Simulation summary

Task: estimate the r²SCAN, against HSE06's band edges result for interstitial F in BaSrO2 in R-3m.
Answer: acceptor charge transition level referenced to the VBM 1.22 eV and depth of the deepest CTL from the closest band edge 1.22 eV

Task: estimate the r²SCAN, against HSE06's band edges result for a Te substitutional on I (Te(I)) in Ca4KP2I3 in R-3m.
Answer: acceptor charge transition level referenced to the VBM 0.30 eV and depth of the deepest CTL from the closest band edge 0.30 eV